First-principles data

## Zr₆TaZn₅ in Immm
DFT-r2SCAN results
imaginary part of the interband dielectric function at 3 eV: 18
imaginary part of the interband dielectric function at 5 eV: 7.3

## Sc6IrPd5 in Cmmm
DFT-r2SCAN results
imaginary part of the interband dielectric function at 3 eV: 4.9
imaginary part of the interband dielectric function at 5 eV: 14

## La₃CuZn₂ in P4/mmm
DFT-r2SCAN results
imaginary part of the interband dielectric function at 3 eV: 7.7
imaginary part of the interband dielectric function at 5 eV: 7.3

## PdSn₄Se₃ in Pm
r2SCAN+rVV10 results
imaginary part of the interband dielectric function at 0.5 eV: 12
imaginary part of the interband dielectric function at 0.75 eV: 12
imaginary part of the interband dielectric function at 1 eV: 12
imaginary part of the interband dielectric function at 1.25 eV: 15
imaginary part of the interband dielectric function at 1.5 eV: 20
imaginary part of the interband dielectric function at 2 eV: 27